Ga2AsTe (P-3m1), carriers: electrons, level: amset-hse06, length: 16, thickness: 5, oxide: 1, gates: 2, supply: 0.7, off: -8 by DFT-HSE06 (remark: with a gap too narrow to bar tunnelling) → subthreshold swing (SS) of the n-channel transistor 70 mV per decade, NMOS DIBL 57 mV/V